Calculated properties

At the r2SCAN+rVV10 level, RbFeS2 (C2/c) shows a unit cell volume of 416.8 Å³ and a number of atoms in the cell of 16.
At the rVV10+U level, zirconium nitride bromide (P4/nmm, tetragonal) shows a unit cell volume of 118.4 Å³ and a number of formula units Z of 2.
At the DFT (PBE) level, Pb2FeNbO6 (P4/mmm, tetragonal) (remark: doubtful) shows a unit cell volume of 131.9 Å³ and a number of formula units Z of 1.
According to DFT (r2SCAN), Cs2Cd2OSe2 (C2/m, monoclinic) has a unit cell volume (Z = 2) of 415.8 Å³ and a volume per atom of 29.70 Å³.
According to DFT (PBEsol), Cu2BiInSe4 (I-42m, tetragonal) has a unit cell volume of 410.1 Å³ and a number of atoms in the cell of 16.
At the PET-OMAD-S+D3(BJ) (machine-learned potential) level, Re2MoS5Se (Cm) shows a unit cell volume of 301.3 Å³ and a number of formula units Z of 2.
At the r2SCAN+rVV10 level, K3LaF6 (Ia-3, cubic) shows a unit cell volume (Z = 8) of 1670 Å³.
At the r2SCAN+rVV10 level, CuSc2PTe2 (R3m, rhombohedral) shows a unit cell volume (hexagonal axes, Z = 3) of 414.0 Å³.
According to DFT (r2SCAN), B3AlN2Sb2 (P3m1, trigonal) has a unit cell volume (Z = 1) of 107.4 Å³.
At the r2SCAN+rVV10 level, ReBrCl3 (Immm, orthorhombic) shows a unit cell volume (Z = 4) of 473.8 Å³.
According to DFT (r2SCAN), antifluorite potassium oxide (Fm-3m, cubic) has a unit cell volume (12 atoms) of 257.9 Å³.
At the r2SCAN+D4 level, SbTe (P-3m1) shows a unit cell volume (Z = 6) of 391.9 Å³.